According to r²SCAN, Ca1 Pd2 Si4 Y1 [Amm2] has a ΔE_f of -0.8 eV/atom.